Calculated properties

At the DFT-r2SCAN level, Hf5CN4 (space group No. 166) shows a C11 of 494 GPa, a C12 of 152 GPa, a C13 of 174 GPa, a C33 of 471 GPa, a C44 of 201 GPa and a C14 of 39.2 GPa.
At the DFT-r2SCAN level, Rh3PdIn4 (space group No. 166) (remark: elastically unstable) shows a C11 of 230 GPa, a C12 of 145 GPa, a C13 of 108 GPa, a C33 of 264 GPa, a C44 of -0.2 GPa and a C14 of -54.0 GPa.
At the DFT-r2SCAN level, Ta5Ru (space group C2/m) shows a C46 of 5.6 GPa.
According to DFT-r2SCAN, Ta2Pd9Ag (space group No. 123) has a C11 of 283 GPa, a C12 of 156 GPa, a C13 of 151 GPa, a C33 of 268 GPa, a C44 of 98.8 GPa and a C66 of 112 GPa.